We ran GGA-PBEsol on Sb2 Sc3 Te1 (P-3m1, #164) and found that its computed energy gap is 0.0 eV.